r2SCAN meta-GGA run on orthorhombic SrAu4Si in Cmcm finished: volume of the conventional unit cell = 517.2 Å³, number of atoms in the cell = 24